First-principles data

With r²SCAN+rVV10, we obtain for RbNbTe2 [P-6m2, no. 187] a heat of formation of -0.77 eV/atom.

Calculations on amorphous Zr78Nb22 with r²SCAN (remark: a learned potential made the glass; not converged) yield a Seebeck coefficient at 300 K of 2.9 μV/K.

With HSE06, we obtain for the Cu_Ga-Va_As complex in zincblende gallium(III) arsenide (remark: the host may rearrange around Cu_Ga–v_As(-3); v_As can rearrange into a lower defect) an Eb (energy cost of separating the pair) for Cu_Ga′′ + Va_As′ → (Cu_Ga–Va_As)′′′ of 0.19 eV.

With PBEsol+DMFT, we obtain for Co3Pd (111) [Pm-3m, no. 221] (thickness t = 6.2 Å) a largest paramagnetic-state d-shell local moment at long times of 1.568 μB, a maximum short-time (τ = 0) d-shell moment of 1.870 μB and an effective mass enhancement of 5.201.

With PET-OMAD-S+D3(BJ) (machine-learned potential), we obtain for a sheet of VOF3 [Cmc21] (2 layers) an energy of cleavage of 0.24 J/m².

Calculations on BaIrIn3 [I4mm] with r²SCAN yield a plasma frequency of 4.49 eV, an RMS Fermi velocity of 5.76 ×10⁵ m/s, a ρ0λ product of 15.1 ×10⁻¹⁶ Ω m², a lowest plasma frequency ωp of 3.90 eV, a maximum plasma energy ħω_p of 4.77 eV and a figure of merit ρλ along the optimal transport axis of 13.1 ×10⁻¹⁶ Ω m².

With r²SCAN, we obtain for Cr substituting for Mn in Heusler Co2MnGa [Fm-3m] (1 in 8) a lattice parameter along the a axis of 5.680 Å, a mean dopant–neighbour distance over the 8 closest atoms of 2.445 Å and a relative variation of the volume per atom of 0.010 %.

With r²SCAN, we obtain for YPd2Ga [Pnma, no. 62] a density of states at the Fermi energy of 0.57 per eV per atom.

With SevenNet-l3i5 (machine-learned potential), we obtain for CsCl-type NiTi (external pressure of 16 GPa) a B0 of 262 GPa. As measured, NiTi (B2, Pm-3m) at ambient pressure has a bulk modulus of 140 GPa.

With r²SCAN, we obtain for TiMnFeAl [F-43m, no. 216] a total magnetic moment per atom of 0.50 μ_B/atom.

Calculations on a neutral Va_P center in VSiP [C2/m, no. 12] (P-rich growth conditions) with r²SCAN yield a ΔEf without atomic relaxation of 1.85 eV and a ΔM_tot of 0.0 μB.

Calculations on interstitial O in orthorhombic CaTiO3 [Pnma] with r²SCAN with HSE06 band edges (remark: By its imaginary polar vibration the perfect crystal would distort at 0 K, and these numbers are for the undistorted form) yield a trap level Et − Ev (2+/+) of 0.90 eV, a trap depth Ec − Et (2+/+) of 3.02 eV, a trap level Et − Ev (+/0) of 1.01 eV, a trap depth Ec − Et (+/0) of 2.91 eV, a trap level Et − Ev (0/2-) of 2.62 eV and a trap depth Ec − Et (0/2-) of 1.30 eV.

Calculations on Mg6PdAu2 [P-3m1] with r²SCAN yield a Pd 4d PDOS at EF (states/eV/Pd atom) of 0.14 and an Au 5d PDOS at EF (states/eV/Au atom) of 0.041.

Calculations on RuPtAl2 [P4/mmm, no. 123] with PBEsol yield a frequency of the lowest Γ-point optical mode (negative values denote imaginary frequencies) of 134.5 cm⁻¹, a phonon contribution to the basal-plane electrical resistivity at 300 K of 2.968 μΩ-cm, a ρc (phonon-limited, 300 K) of 4.086 μΩ-cm, an electron-phonon coupling constant λ of 0.080 and a mean free path of electrons at 300 K of 70.04 nm.

With r²SCAN, we obtain for double perovskite Sr2NdBiO6 (11-3) (top layer 3 O, then O, from the bulk band edges) (remark: 4f levels left out) a CBM depth below vacuum of 3.73 eV.

With r²SCAN, we obtain for RbGd(SO4)2·H2O [P21/c] a density ρ of 3.84 g cm⁻³.

Calculations on Cs2HoNp3O12 [R-3m, no. 166] with r²SCAN yield a μ_Np (excl. 4f moments) of 0.63 μB.

Calculations on CaMn(SO4)2 [C2/m, no. 12] with r²SCAN+U shifted to the HSE06 gap yield an optical absorption edge at 1 μm⁻¹ (direct transitions only) of 7.03 eV, a calculated onset energy in excess of the band gap Eg of 0.84 eV, an optical absorption edge at 10 μm⁻¹ (direct transitions only) of 8.07 eV, a coefficient of direct absorption for 589 nm light of 0.00 per μm and a theoretical maximum power conversion efficiency of a 0.5 μm thick solar cell from direct absorption of 0.0 %.

With PBEsol, we obtain for hexagonal InGaO3 [P6_3/mmc, no. 194] a calculated smallest valence-to-conduction band separation at the same k-point of 1.76 eV. As measured, InGaO3 (β-Ga2O3 type, C2/m) has a band gap of 3.3 eV (approximate).

With r²SCAN + SOC, we obtain for electrons in Tl2Se3 [C2/c] (remark: The undoped crystal's own electrons and holes change the coefficient by 10 μV/K or more up to 10¹⁸ per cm³ at 900 K, and the second set's often at heavier doping and lower temperature too. Those values hang on the gap, and on giving electrons and holes the same relaxation time. r2SCAN usually makes a gap too narrow. HSE06 gives these bands a gap of 0.97 eV) a (S²σ/τ)_max at T = 300 K subject to abs(S) ≥ 100 μV/K of 8.6 ×10¹⁰ W/(m K² s) and a (S²σ/τ)_max at T = 600 K subject to abs(S) ≥ 100 μV/K of 37 ×10¹⁰ W/(m K² s).

Calculations on a Li_Au center in YAuSi [P31m, no. 157] (substituted fraction x = 1/9) with r²SCAN+SOC yield a near-Fermi-level density of states (DOS, window half-width ≈ 0.4 eV) of 0.180 states/eV per atom.

Calculations on Sr2BN2Br [R-3m] with r²SCAN yield a gravimetric heat capacity at constant volume (298 K) of 0.402 kJ/(kg K).

With r²SCAN+rVV10, we obtain for La8As3TeSe4 [R-3m, no. 166] a B0 of 71 GPa.

Calculations on Si0.75La0.25O0.463N0.941 glass with r²SCAN+rVV10 (remark: a learned potential made the glass; this method failed its lab check; its conductivities tend to be low) yield a kAF (T = 300 K) of 0.827 W/m·K and a thermal diffusivity α at 300 K of 0.414 mm²/s.